Calculated properties

Compound; Space group; Case; Functional; Chemical isomer shift of antimony with respect to InSb [mm/s]; e²qQ for Sb [mm/s]; Principal component of the electric field gradient at the antimony site [×10²¹ V/m²]; (V_xx − V_yy)/V_zz at the Sb site
Sn3SbSe2; Pnma; 121Sb Mössbauer parameters; r2SCAN+rVV10; -0.83; -5.35; 12.2; 0.28
Ni7ZnSb2As2; I4/mmm; 121Sb Mössbauer parameters; DFT-r2SCAN; -0.55; -1.75; 3.99; 0.00
SbAs3Se6; P21/m; 121Sb Mössbauer parameters; r2SCAN+rVV10; -5.74; 5.91; -13.5; 0.53
RbMnSb; P4/nmm; 121Sb Mössbauer parameters; r2SCAN+rVV10; 1.36; 0.18; -0.41; 0.00
Bi3SbSe3; P21/m; 121Sb Mössbauer parameters; r2SCAN+rVV10; -0.89; 1.28; -2.93; 0.48
La6In2Sb; P-62m; 121Sb Mössbauer parameters; DFT-r2SCAN; 1.39; 2.10; -4.79; 0.00
Nb3Sb2Te5; I-43m; 121Sb Mössbauer parameters; DFT-r2SCAN; -0.96; -15.70; 35.8; 0.00
Sc4SnCSb; Cmcm; 121Sb Mössbauer parameters; DFT-r2SCAN; 1.66; 2.56; -5.85; 0.03
Tl3Er2SbS6; C2/m; 121Sb Mössbauer parameters; r2SCAN+rVV10; -8.45; 1.16; -2.64; 0.00
Y4RhSb; P21/m; 121Sb Mössbauer parameters; DFT-r2SCAN; 1.32; 3.65; -8.33; 0.09
Zr5Zn2Sb; I4/mcm; 121Sb Mössbauer spectrum; DFT-r2SCAN; 2.39; -2.11; 4.82; 0.00
La2Rh5Cu2Sb; P4/mbm; 121Sb Mössbauer spectrum; DFT-r2SCAN; 1.89; -2.34; 5.34; 0.00